Calculated properties

DFT (PBEsol) run on CuGaSe₂ (copper gallium diselenide) (I4̄2m, #121) finished: unit cell volume (16 atoms) = 368.8 Å³